Computed values

Ca$_{2}$Pd$_{3}$Ge$_{2}$ (Pmma, orthorhombic); r2SCAN; reflectance (450 nm) 46 %; reflectance (550 nm) 56 %; reflectance (633 nm) 64 %; reflectance (650 nm) 64 %
Ca$_{2}$Ni$_{2}$In (Cmmm, orthorhombic); r2SCAN; reflectance (450 nm) 56 %; reflectance (550 nm) 56 %; reflectance (633 nm) 59 %; reflectance (650 nm) 59 %
Y4NiTeSe2 (P2/m); r2SCAN+rVV10; reflectance (450 nm) 29 %; reflectance (550 nm) 27 %; reflectance (633 nm) 33 %; reflectance (650 nm) 33 %
ScHfGa$_{2}$ (P4/mmm, tetragonal); r2SCAN; reflectance (450 nm) 47 %; reflectance (550 nm) 50 %; reflectance (633 nm) 48 %; reflectance (650 nm) 48 %
Au$_{3}$In$_{2}$Sb$_{2}$ (C2/m, monoclinic); r2SCAN; reflectance (450 nm) 68 %; reflectance (550 nm) 67 %; reflectance (633 nm) 66 %; reflectance (650 nm) 66 %
La$_{3}$RuIn$_{3}$Ge$_{2}$ (P$\bar{6}$2m, hexagonal); r2SCAN; reflectance (450 nm) 53 %; reflectance (550 nm) 50 %; reflectance (633 nm) 50 %; reflectance (650 nm) 49 %
ScMg$_{5}$Cu$_{6}$ (Cmmm, orthorhombic); r2SCAN; reflectance (450 nm) 68 %; reflectance (550 nm) 75 %; reflectance (633 nm) 76 %; reflectance (650 nm) 76 %
MgRhIr$_{2}$B (P4/mmm, tetragonal); r2SCAN; reflectance (450 nm) 55 %; reflectance (550 nm) 56 %; reflectance (633 nm) 53 %; reflectance (650 nm) 53 %
Co$_{2}$Ni$_{2}$Ga (R$\bar{3}$m, rhombohedral); r2SCAN; reflectance (450 nm) 54 %; reflectance (550 nm) 57 %; reflectance (633 nm) 62 %; reflectance (650 nm) 63 %
La$_{3}$Pt$_{2}$Ga$_{9}$ (Immm, orthorhombic); r2SCAN; reflectance (450 nm) 55 %; reflectance (550 nm) 60 %; reflectance (633 nm) 59 %; reflectance (650 nm) 59 %
Yb$_{2}$Ni$_{12}$P$_{7}$ (P$\bar{6}$, hexagonal); r2SCAN; reflectance (450 nm) 40 %; reflectance (550 nm) 48 %; reflectance (633 nm) 52 %; reflectance (650 nm) 53 %
Ba$_{3}$Rh$_{2}$O$_{7}$ (I4/mmm, tetragonal); r2SCAN; reflectance (450 nm) 15 %; reflectance (550 nm) 25 %; reflectance (633 nm) 27 %; reflectance (650 nm) 27 %